- In8N5P3 in P3m1: BEEF-vdW ΔHf 0.14 eV atom⁻¹
- β-germanium diselenide, conduction electrons: r2SCAN + SOC peak τ-scaled power factor σS²/τ at 300 K 6.4 ×10¹⁰ W/(m K² s), peak τ-scaled power factor σS²/τ at 600 K 9.7 ×10¹⁰ W/(m K² s), peak τ-scaled power factor σS²/τ at 900 K 11 ×10¹⁰ W/(m K² s)
- PbGaO(BO3) in Pnma, conduction electrons: HSE06 + SOC absolute Seebeck coefficient S(T = 300 K) at doping level N = 1e+18 cm⁻³ -624 μV/K, absolute Seebeck coefficient S(T = 300 K) at doping level N = 1e+19 cm⁻³ -426 μV/K, absolute Seebeck coefficient S(T = 300 K) at doping level N = 1e+20 cm⁻³ -233 μV/K, absolute Seebeck coefficient S(T = 300 K) at doping level N = 1e+21 cm⁻³ -68 μV/K
- film of TiSi(001) (Pnma) on MgO2H2(0001) (P-3m1): r2SCAN+rVV10 with HSE06 band edges (remark: this method failed a lab check: a barrier's change between two metals on one substrate) n-type Schottky barrier 1.97 eV, p-type Schottky barrier 4.57 eV